Computed values

Task: estimate the MACE-MPA-0 (machine-learned potential) result for Nb3Co8 [C2/m].
Answer: unit cell volume 278.4 Å³, number of formula units Z 2 and volume per atom 12.65 Å³

Task: estimate the HSE06+D3(BJ) result for ordered Nb0.5Ta0.5S1.5Te0.5 [P3m1, no. 156].
Answer: unit cell volume (6 atoms) 117.8 Å³

Q: What does BEEF-vdW give for CuNa2RbS2 [I4/mmm, no. 139]?
A: The unit cell volume is 337.8 Å³, the number of atoms in the cell is 12 and the volume per atom is 28.15 Å³.

Q: What does r²SCAN give for PtS2 (platinum disulfide) [Fd-3m, no. 227]?
A: The unit cell volume (48 atoms) is 999.9 Å³.